CdAs in Pbca, No. 61
functional: r2SCAN+rVV10
calculated Eg: 0.40 eV

Hf4AuZnN2 in P-6m2, No. 187
functional: MS-PBEl
DOS within ~0.2 eV of EF: 0.439 states/eV per atom

YSc2Rh in Pnma
functional: DFT-r2SCAN
mean net atomic charge of Y from Bader analysis: 1.20 e
mean net atomic charge of Sc from Bader analysis: 0.93 e
mean net atomic charge of Rh from Bader analysis: -3.05 e

Ca2Cu2Cr2TeS5 in Pm, No. 6
functional: DFT-r2SCAN
remark: doubtful
electron effective mass m*: 0.82 m0

film of Lu2O3(110) on AlInP2(112) [zincblende (110)]
functional: r2SCAN+rVV10 with HSE06 band edges
ΔEv (Lu2O3 relative to AlInP2): -1.82 eV
ΔEc (Lu2O3 relative to AlInP2): 1.71 eV

C6H6CuN8O4 in P2_1/c, No. 14, (10-1) facet, outermost layer OH, subsurface N
functional: r2SCAN+rVV10
site-projected magnetic moment of the outermost Cu atoms: 0.65 μ_B

Pd4AgSn, (100) film, about 8 Å thick (on the ordered crystal's own axes), with Ni for the outermost Pd
functional: DFT-r2SCAN
calculated Eg: 0.00 eV

R-3m RbTmO2(10-14) on Cmcm Ta3N5(001)
functional: r2SCAN+rVV10
work of separation W_sep: 1.57 J/m^2
shortest interatomic distance across the interface: 1.96 angstrom
interface dipole potential: -2.62 eV

BiCrTaO6 in Cmm2, No. 35
functional: r2SCAN+U
energy above the hull (EAH): 124 meV atom⁻¹
ρ: 8.15 g/cm3
formation energy with SOC: -2.194 eV atom⁻¹

Fe4Pt5Zn in P4/mmm, No. 123
functional: DFT-r2SCAN
formation energy per atom: -0.40 eV atom⁻¹

SrSnSe2F in P4/nmm, No. 129
functional: DFT-r2SCAN
2p-projected electron count per F site in the occupied bands: 5.8
occupied F 2p band center relative to the Fermi level: -5.00 eV

TaV2Ge2 in P4/mbm, No. 127, +2% [100] uniaxial strain, lateral dimensions fixed
functional: LDA (VWN)
DOS within ~0.2 eV of EF: 0.801 states/eV per atom

YTeBr in Pmmn, No. 59
functional: SOGGA11
remark: doubtful: it includes the strain energy of another functional's geometry
formation energy per atom: -1.75 eV atom⁻¹

InGaZnO4 in P2/m, No. 10, Al dopant on a Ga site neighboring a Hf dopant on an In site, long-range-ordered alloy
functional: PBE0
pairing energy (Al(Ga)^{×} + Hf(In)^{•} → (Al(Ga)–Hf(In))^{•}, energy released on pairing): 0.06 eV

P63mc ZnS(10-10) [4H polytype] on P63/mmc LaSeF(0001)
functional: r2SCAN+rVV10 with HSE06 band edges
ΔEv (ZnS relative to LaSeF): -1.67 eV
ΔEc (ZnS relative to LaSeF): -0.68 eV

Cs3AgCu2Cl8 in C2/m, No. 12
functional: r2SCAN+U+rVV10
energy above the hull (EAH): 42 meV atom⁻¹
ρ: 3.70 g/cm3